First-principles data

Compound, Symmetry, Theory, Remark, M_tot [μB per formula unit]
NiCr2O7, P21/c, r²SCAN+U, -, 0.00
Zr2Au, No. 139, r2SCAN meta-GGA, -, 0.00
Rb2K4Au2O, No. 139, r2SCAN meta-GGA, -, 0.52
LiCdCrF6, No. 163, r2SCAN meta-GGA, -, 3.00
MgCdCr4O8, No. 216, r²SCAN+U, -, 0.00
AgFeO2, Cmcm, HSE03, -, 0.00
MgNb2RuSe6, C2/m, r²SCAN+rVV10, -, 0.00
IrSiS, No. 7, r²SCAN+rVV10, -, 0.00
CsCu2PaSe4, No. 10, r2SCAN meta-GGA, -, 0.00
Na2AgCeBr8, No. 2, r²SCAN+rVV10, -, 0.00
Na2BaCuV2O8, No. 15, r²SCAN+U, -, 1.00
HfRu5Cu2, No. 28, r2SCAN meta-GGA, the magnetic order is undecided, 0.04
NbTcGa2Al8, No. 149, r2SCAN meta-GGA, -, 0.00
NiMn, No. 166, AM05, -, 0.48
Bi2PdHfSe6, No. 11, r²SCAN+rVV10, -, 0.00
ScMn2Al4, No. 139, r2SCAN meta-GGA, other calculations of this phase find no net moment, 4.51
CsHf4Ti2Si10Te2, No. 38, r²SCAN+rVV10, -, 0.00
MnCu2Au6, No. 12, r2SCAN meta-GGA, -, 0.00
AgCr(SeO3)2, No. 148, r2SCAN meta-GGA, -, 0.00
Hf8Ru2CoRh, I4/mmm, DFT (PBEsol), -, 0.31
tetrapalladium sulfide (Pd4S), No. 114, r2SCAN meta-GGA, -, 0.00
(NH4)8Sn(TeBr6)3Br6, No. 221, HSE06+D3, -, 0.00
Cs3PtAu2, No. 194, r²SCAN+rVV10, -, 0.00
CaSnSe2, I41/amd, r²SCAN+rVV10, -, 0.00
InGa26N27, No. 225, r²SCANh, -, 0.00
grattarolaite (Fe3PO7), -, DFT (PBE), not the ground state, 15.00
CrAu5, P4/mmm, AM05, not the ground state, 3.75
NaOsMoO6, No. 143, r²SCAN+U, -, 0.00
SrPdN, P4/mmm, r²SCAN+rVV10, -, 0.00
Dy2CoCrO6, No. 14, BEEF-vdW, 4f moments left out, 0.00
La3YCo4, No. 44, DFT (PBEsol), another spin order may be lower, 2.00
CrTiF5, No. 15, r²SCAN+rVV10, -, 0.00